Simulation summary

According to DFT (r2SCAN), K2NiF4-type RuBa2O4 (I4/mmm) has an ε2 at 0.5 eV excluding the intraband (Drude) term of 0.17, an ε2 at 0.75 eV excluding the intraband (Drude) term of 0.04, an ε2 at 1 eV excluding the intraband (Drude) term of 0.01, an ε2 at 1.25 eV excluding the intraband (Drude) term of 0.01, an ε2 at 1.5 eV excluding the intraband (Drude) term of 0.03 and an ε2 at 2 eV excluding the intraband (Drude) term of 0.63.
According to DFT (r2SCAN), Sr4Au2N (I4/mmm) has an ε2 at 3 eV excluding the intraband (Drude) term of 4.1 and an ε2 at 5 eV excluding the intraband (Drude) term of 5.1.
According to DFT (r2SCAN), CsCl-type ZnNd has an ε2 at 0.5 eV excluding the intraband (Drude) term of 28, an ε2 at 0.75 eV excluding the intraband (Drude) term of 23, an ε2 at 1 eV excluding the intraband (Drude) term of 22, an ε2 at 1.25 eV excluding the intraband (Drude) term of 29, an ε2 at 1.5 eV excluding the intraband (Drude) term of 29 and an ε2 at 2 eV excluding the intraband (Drude) term of 19.
At the DFT (r2SCAN) level, SnGa8Ag6 (R-3) shows an ε2 at 3 eV excluding the intraband (Drude) term of 9.1 and an ε2 at 5 eV excluding the intraband (Drude) term of 3.6.